Computed values

We ran BEEF-vdW on CdI2-type silicon disulfide and found that its cell volume V (3 atoms) is 58.85 Å³ and its volume per atom is 19.62 Å³.
We ran DFT (r2SCAN) on Li2AgMg2In3S8 in P-4 and found that its unit-cell volume (Z = 1) is 372.0 Å³.
We ran optB88-vdW on spinel magnesium chromite and found that its unit-cell volume is 584.6 Å³ and its number of atoms in the cell is 56.
When IrCo in Pm-3m is calculated with DFT (PBEsol) (remark: not the ground state), the volume of the unit cell (2 atoms) is 24.69 Å³ and the volume per atom is 12.34 Å³.
We ran DFT (PBE) on tetragonal W2Pt3Au3 in P4mm and found that its unit cell volume is 132.5 Å³, its number of atoms in the cell is 8 and its volume per atom is 16.56 Å³.
We ran PET-OMAD-S (machine-learned potential) on bcc rubidium and found that its cell volume V is 169.0 Å³ and its number of atoms in the cell is 2.
We ran r²SCAN+rVV10 on orthorhombic V2MoSe6 in Cmcm and found that its volume of the conventional unit cell (Z = 4) is 741.6 Å³.
We ran hybrid DFT (HSE06) on orthorhombic Sc2Se3 (scandium(III) selenide) in Fddd and found that its volume of the unit cell is 1938 Å³, its number of atoms in the cell is 80 and its volume per atom is 24.23 Å³.
When tetragonal Sr3CaGa in P4_2/mnm is calculated with DFT (r2SCAN), the cell volume (20 atoms) is 864.4 Å³.
When GeW6O18 in Amm2 is calculated with DFT (r2SCAN), the cell volume (150 atoms) is 2194 Å³.
We ran DFT (PBEsol) on Sr2LaFe3O9 in P-3m1 and found that its unit-cell volume (15 atoms) is 164.4 Å³ and its volume per atom is 10.96 Å³.
We ran DFT (r2SCAN) on tetragonal ZrTaC2 in P4/nmm and found that its unit cell volume is 96.08 Å³ and its number of formula units Z is 2.